{"formula": "FrUTaO6", "sg": "P21", "case": "temperature: 300", "xc": "r²SCAN", "lattice contribution to the c-axis thermal conductivity at 300 K from Boltzmann transport theory at the r2SCAN level [W/(m K)]": 1.40}
{"formula": "Ho3BiO3", "sg": "C2/m", "case": "temperature: 300", "xc": "r²SCAN", "lattice contribution to the c-axis thermal conductivity at 300 K from Boltzmann transport theory at the r2SCAN level [W/(m K)]": 1.60}